Simulation summary

r2SCAN+rVV10 run on BiGa2O5 (Pmc2_1) finished: net moment = 0.00 μB per formula unit
PBEsol run on Fe2Pd3Ag (P4/mmm) finished: net magnetic moment = 6.77 μB per formula unit
AM05 run on Ag2FeCuSb2O8 (P-4) (remark: another spin order may be lower) finished: total spin moment = 4.97 μB per formula unit
r2SCAN+D4 run on C2H3N2Cl2 (P-1) finished: total spin moment = 0.00 μB/formula unit
HSE06 run on L12 FePt3 (remark: not the ground state) finished: magnetic moment = 5.33 μB/formula unit
r2SCAN run on Sc5BSe4 (C2/m) finished: magnetic moment = 0.00 μB/formula unit
r2SCAN run on Ir4Ga3Ge4 (R-3m) finished: total magnetic moment per formula unit = 0.00 μB
HSE06 run on BaB2C8 (Cm) finished: total spin moment = 0.00 μB per formula unit